Ge4Si [I-4m2] | PET-MAD-S 1.6 (machine-learned potential) | volume of the unit cell 446.1 Å³ | number of atoms in the cell 20 | volume per atom 22.31 Å³
Cr6Ni16Si7 G phase | PBE | volume of the unit cell (116 atoms) 1331 Å³
tetragonal IrO2 [P4_2/mnm, No. 136] | PBE | volume of the unit cell 65.69 Å³ | number of formula units Z 2
HfTiS4 [Pmn21] | PBEsol | volume of the unit cell 254.6 Å³ | number of formula units Z 2
Ag4Cu3 [I4mm] | r²SCAN | volume of the unit cell 207.1 Å³ | number of atoms in the cell 14
orthorhombic La3Ag3Ga2 [Cmcm, No. 63] | r²SCAN | volume of the unit cell (32 atoms) 807.7 Å³ | volume per atom 25.24 Å³
olivine Mn2GeS4 | r²SCAN | volume of the unit cell (28 atoms) 566.7 Å³
rhombohedral GaAl3Sb3As [R3m, No. 160] | vdW-DF3-opt1 | volume of the unit cell (hexagonal axes) 660.7 Å³ | number of formula units Z 3
orthorhombic Co3P [Cmcm, No. 63] | r²SCAN | volume of the unit cell (Z = 4) 179.5 Å³ | volume per atom 11.22 Å³
AuCu3-type YSn3 [Pm-3m] | PBE | volume of the unit cell 104.8 Å³ | number of atoms in the cell 4
tetragonal Pb2ZrTiO6 [P4mm, No. 99] | PBEsol | volume of the unit cell 135.4 Å³ | number of atoms in the cell 10 | volume per atom 13.54 Å³
orthorhombic YSc2B2N3 [Cmmm, No. 65] | PBEsol | volume of the unit cell (16 atoms) 174.9 Å³ | volume per atom 10.93 Å³